Computed values

LAK run on palladium bismuth antimonide (Pd2BiSb) [P-6m2, #187] finished: unit cell volume = 94.21 Å³, number of atoms in the cell = 4
r2SCAN run on holmium nickel silicide (HoNi2Si2) [I4/mmm, #139] finished: cell volume = 146.0 Å³, number of formula units Z = 2
r2SCAN+rVV10 run on ZnAlSiN3 [P21] finished: volume of the conventional unit cell (Z = 2) = 123.6 Å³
PBEsol run on rock-salt BaO [Fm-3m] finished: conventional cell volume = 165.4 Å³, number of atoms in the cell = 8
r2SCAN run on zinc oxide (Zn2O) [P2_1, #4] finished: volume of the conventional unit cell = 1015 Å³, number of formula units Z = 26
mBEEF run on AgHg2InSe2S2 [Fmm2, #42] finished: conventional cell volume = 873.0 Å³, number of atoms in the cell = 32
rev-vdW-DF2 run on Rb2SnGeF6 [Pm, #6] finished: cell volume = 212.3 Å³, number of formula units Z = 1, volume per atom = 21.23 Å³
r2SCAN run on monoclinic lanthanum borate finished: unit cell volume = 128.6 Å³, number of formula units Z = 2
HSEsol run on CsTlTiO3 [Cmcm] finished: volume of the conventional unit cell (Z = 4) = 470.2 Å³, volume per atom = 19.59 Å³
r2SCAN run on potassium mercury gallium telluride (KHg2GaTe4) [I-42m, #121] finished: unit cell volume = 568.7 Å³, number of formula units Z = 2, volume per atom = 35.54 Å³
PBE+D3(BJ) run on Ga2TeSe [R3m, #160] finished: unit cell volume (hexagonal axes) = 326.0 Å³, number of atoms in the cell = 12, volume per atom = 27.17 Å³
MACE-MPA-0 (machine-learned potential) run on scandium gold arsenide (ScAu4As2) [P4_2/mnm, #136] finished: conventional cell volume (Z = 2) = 281.8 Å³
PET-OMAD-S+D3(BJ) (machine-learned potential) run on beryllium fluoride [Ibam, #72] finished: unit-cell volume = 133.1 Å³, number of atoms in the cell = 12
MACE-MPA-0 (machine-learned potential) run on Ba2LiO3 [Immm] finished: unit cell volume (12 atoms) = 211.0 Å³
r2SCAN run on Ca-Ni-Al compound CaNiAl2 [Cmcm, #63] finished: volume of the conventional unit cell (Z = 4) = 297.1 Å³
r2SCAN run on LiYAuAl [F-43m] finished: volume of the unit cell (16 atoms) = 295.2 Å³
HSE06 run on Be4Mg3Se2Te5 [R3m, #160] finished: unit cell volume (hexagonal axes, 42 atoms) = 1053 Å³
mBEEF run on SnHfO3 [P21/m] finished: cell volume V (Z = 2) = 143.1 Å³
r2SCAN+rVV10 run on orthorhombic silicon diselenide finished: unit cell volume = 335.8 Å³, number of atoms in the cell = 12
SOGGA run on titanium nickel silicide (TiNiSi) [P6_3mc, #186] finished: cell volume (6 atoms) = 77.73 Å³
MACE-MPA-0 (machine-learned potential) run on barium lead vanadium oxide (BaPbVO4) [Cmcm, #63] finished: volume of the conventional unit cell = 425.5 Å³, number of atoms in the cell = 28
r2SCAN run on stannite CuZn2GaS4 finished: unit cell volume (Z = 2) = 305.1 Å³, volume per atom = 19.07 Å³
r2SCAN+U+rVV10 run on potassium strontium manganese chloride (K2SrMnCl6) [P2_1/c, #14] finished: unit cell volume = 549.6 Å³, number of atoms in the cell = 20
PBE+U run on barium thulium manganese oxide (BaTm2MnO5) [I4/mcm, #140] finished: unit cell volume = 497.9 Å³, number of atoms in the cell = 36
r2SCAN+rVV10 run on Pa-Hf-Tc compound PaHfTc2 [Fm-3m, #225] finished: cell volume (16 atoms) = 296.2 Å³, volume per atom = 18.51 Å³
PBEsol run on stannite Cu2CdSnSe4 [I-42m] finished: volume of the conventional unit cell = 385.3 Å³, number of formula units Z = 2
r2SCAN run on RbAlTe2O8 [P-1, #2] finished: cell volume V (12 atoms) = 177.5 Å³
r2SCAN run on palladium selenide (Pd3Se4) [C2/m, #12] finished: cell volume (14 atoms) = 276.0 Å³, volume per atom = 19.72 Å³
GAM run on CuHg2GaS4 [I-42m] finished: unit cell volume = 381.5 Å³, number of formula units Z = 2
r2SCAN run on K2CaMgF6 [Fm-3m] finished: volume of the unit cell (Z = 4) = 587.6 Å³
r2SCAN run on LiHf7Si7Te7 [P2/c, #13] finished: volume of the conventional unit cell = 1031 Å³, number of atoms in the cell = 44, volume per atom = 23.44 Å³
r2SCAN+rVV10 run on Ga3Te4Cl [Cm, #8] finished: cell volume V (Z = 2) = 497.1 Å³